formula  space group  method  ΔHf [eV/atom]
LiAlSe2  I-42d  HSE06 hybrid DFT  -1.24